First-principles data

Crystal; Symmetry; System; Functional; Remark; Result
MgNi₂Sn; No. 194; -; r2SCAN; -; "plasma frequency 5.81 eV; rms Fermi velocity 5.86 ×10⁵ m/s; resistivity times mean free path 8.83 ×10⁻¹⁶ Ω m²; lowest plasma frequency 4.41 eV; highest plasma frequency 6.40 eV; resistivity times mean free path along best axis 7.61 ×10⁻¹⁶ Ω m²"
monoclinic RbYW₂O₈; -; -; r2SCAN; -; formation energy -2.8 eV/atom
anatase titania; No. 141; Au interstitial; r2SCAN with HSE06 band edges; further charges may be stable; "zero phonon line (hole capture at charge +1) 2.26 eV; relaxation energy (hole capture at charge +1) 1.07 eV; mean phonon energy (hole capture at charge +1) 51 meV; lower bound on the Huang Rhys factor (hole capture at charge +1) 20.9; emission peak if radiative (hole capture at charge +1) 1.19 eV"
HfZr2Pd2; P4/mbm; -; r2SCAN; -; "absorption of a small sphere in water (400 to 700 nm) 19 μm²/μm³; absorption of a small sphere in water (700 to 1350 nm) 4.1 μm²/μm³"
CaInAl; P-6m2; -; r2SCAN; -; "reflectance (450 nm) 51 %; reflectance (550 nm) 63 %; reflectance (633 nm) 68 %; reflectance (650 nm) 68 %"
BaTeSe2; P2/m; -; r2SCAN+rVV10; -; "field gradient Vzz (Se) -25.6 ×10²¹ V/m²; field gradient's asymmetry (Se) 0.05"
Fe₃B₄; No. 71; (011) surface, top layer Fe, then B; r2SCAN; -; work function 4.6 eV
RbVF₃; No. 221; temp. 300 K; r2SCAN+U; -; "frequency below which heat is carried (50%) 127 cm-1; frequency below which heat is carried (90%) 291 cm-1"
ordered Mg₀.₅Hg₀.₅Te; No. 31; +1.5% strain along the [010] axis, no transverse cell relaxation; PBEsol; -; "hole mass (harmonic mean over directions) 0.172 m_e; energy relative to the unstrained cell 1.218 meV/atom; uniaxial stress, positive in tension 0.848 GPa"
La2Cu3AuGe4; P-4m2; -; r2SCAN; -; mean interband ε2 from 800 to 2500 nm 33
MoSi; No. 221; -; PBEsol; -; volume 14 Å³/atom
Pm-3m LaPd3(100) on P63/mmc MnTe(10-10); -; -; r2SCAN+rVV10; this method failed a lab check: work of separation; work of separation 2.10 J/m²